Formula & Space group & Case & Functional & Volume [Å³ per atom] \\
\hline
ZnBaAsH & P3m1 & - & GGA-PBEsol & 19.8 \\
Ca0.631Sr0.369O & Fm-3m & random alloy & r²SCAN & 15.1 \\